DFT results

Q: What does r²SCAN + spin-orbit coupling give for F$_{6}$Mo (Pnma, No. 62)?
A: The valence spin splitting is 0.00 meV, the valence spin splitting coefficient α is 0.00 eV Å, the conduction spin splitting is 0.00 meV and the conduction spin splitting coefficient α is 0.00 eV Å.

Q: What does r²SCAN + spin-orbit coupling give for ilmenite-type O$_{3}$SnZn?
A: The valence spin splitting is 0.00 meV, the valence spin splitting coefficient α is 0.00 eV Å, the conduction spin splitting is 0.00 meV and the conduction spin splitting coefficient α is 0.00 eV Å.